Simulation summary

| Compound | Space group | Functional | Remark | Energy relative to the I4/mmm order [meV/atom] |
|---|---|---|---|---|
| Ti2NbMo5 | No. 131 | optB88-vdW | doubtful: it includes the strain energy of another functional's geometry | -1.096 |